Computed values

With r²SCAN, we obtain for tetragonal GdCdAsO [P4/nmm] a unit cell volume of 154.7 Å³ and a number of atoms in the cell of 8.
Calculations on triclinic C$_{19}$H$_{17}$ClO$_{2}$ [P$\bar{1}$] with r2SCAN+rVV10 yield a unit cell volume of 729.3 Å³, a number of formula units Z of 2 and a volume per atom of 9.350 Å³.
Calculations on tetragonal SnC [P4$_{2}$/mnm] with SevenNet-l3i5 (machine-learned potential) yield a cell volume V (Z = 4) of 133.4 Å³.
Calculations on rhombohedral Ba$_{2}$STe [R3m] with GGA-PBEsol yield a unit cell volume (hexagonal axes, 12 atoms) of 586.0 Å³.
Calculations on trigonal Na$_{5}$Cr$_{2}$Nb$_{3}$O$_{10}$ [P3m1] with r²SCAN yield a cell volume V (20 atoms) of 212.0 Å³.
Calculations on tetragonal Sc$_{2}$FeGeC [P4/mmm] with r²SCAN yield a cell volume of 77.30 Å³ and a number of formula units Z of 1.
Calculations on WC-type MoN [P-6m2] with PET-OMat-S (machine-learned potential) yield a unit cell volume of 20.35 Å³ and a number of formula units Z of 1.
Calculations on monoclinic C$_{8}$H$_{7}$SbS$_{2}$ [P2$_{1}$] with r2SCAN+D3(BJ) yield a volume of the conventional unit cell of 479.2 Å³, a number of atoms in the cell of 36 and a volume per atom of 13.31 Å³.
With r²SCAN, we obtain for Sr3In4Sn2 [C2/m] a volume of the unit cell of 560.5 Å³, a number of atoms in the cell of 18 and a volume per atom of 31.14 Å³.
Calculations on SrCaSn2P2 [P4mm] with r2SCAN+rVV10 yield a conventional cell volume of 161.0 Å³ and a number of atoms in the cell of 6.
With r2SCAN+rVV10, we obtain for TlPb2Br4Cl3 [C2/m] a unit-cell volume (20 atoms) of 580.4 Å³ and a volume per atom of 29.02 Å³.
Calculations on rhombohedral CdMnS$_{2}$ [R3m] with SevenNet-0 (machine-learned potential) (remark: not the ground state) yield a unit cell volume (hexagonal axes, Z = 3) of 289.2 Å³.